When hexagonal BaZnBO3F (space group P-6) is calculated with r²SCAN's harmonic phonons, and in part a learned potential's expansion of a structure that it relaxed and DFT didn't, the zero-point shift of the gap, with r2SCAN's phonons is -585 meV, the shift of the gap at 300 K from the static crystal's, with r2SCAN's phonons is -865 meV and the change of the gap with temperature near 300 K, with r2SCAN's phonons is -1.502 meV/K.